Computed values

At the r2SCAN+rVV10 level, Tl3Y2ScS6 (space group C2/m) shows a cell volume V (24 atoms) of 595.0 Å³ and a volume per atom of 24.79 Å³. At the GGA-PBE level, auricupride (AuCu₃) shows a cell volume V (4 atoms) of 53.75 Å³. At the PET-MAD-S 1.6 (machine-learned potential) level, β-quartz germanium dioxide shows a cell volume V of 147.6 Å³ and a number of formula units Z of 3. At the r2SCAN meta-GGA level, β-Li2SO4 (space group P21/c) shows a cell volume V (28 atoms) of 326.5 Å³. At the r2SCAN meta-GGA level, NaLaTe₂ (space group R3̄m) shows a cell volume V (hexagonal axes) of 419.0 Å³ and a number of atoms in the cell of 12. At the r2SCAN+rVV10 level, ScCdSn (space group I4/mmm) shows a cell volume V of 270.2 Å³, a number of atoms in the cell of 12 and a volume per atom of 22.52 Å³. At the r2SCAN meta-GGA level, MnP-type iron arsenide shows a cell volume V (Z = 4) of 112.1 Å³ and a volume per atom of 14.01 Å³. According to PBE+U, Li2VMo2O8 (space group P1) has a cell volume V (Z = 1) of 138.5 Å³. At the HSE06 hybrid DFT level, Th₂AsON (space group I4̄m2) shows a cell volume V (Z = 2) of 194.4 Å³. At the HSE06 hybrid DFT level, LaCdGa2Al (space group I-4m2) shows a cell volume V of 215.1 Å³ and a number of formula units Z of 2. According to PET-OMat-S+D3(BJ) (machine-learned potential), Na₂AgCl₃ (space group I4/mmm) has a cell volume V (Z = 2) of 256.2 Å³ and a volume per atom of 21.35 Å³. At the r2SCAN meta-GGA level, SrIr₂O₅ (space group P1̄) shows a cell volume V (Z = 4) of 454.1 Å³. At the MACE-MPA-0 (machine-learned potential) level, cubic barium stannate (space group Pm3̄m) shows a cell volume V (5 atoms) of 73.25 Å³. According to r2SCAN meta-GGA, ilmenite TiSnO₃ has a cell volume V (hexagonal axes) of 483.0 Å³, a number of atoms in the cell of 30 and a volume per atom of 16.10 Å³. At the r2SCAN meta-GGA level, yttrium dititanate (space group C2/m) shows a cell volume V (22 atoms) of 324.3 Å³. At the r2SCAN+rVV10 level, AgPbBrCl₂ (space group P2₁/m) shows a cell volume V of 264.8 Å³ and a number of atoms in the cell of 10.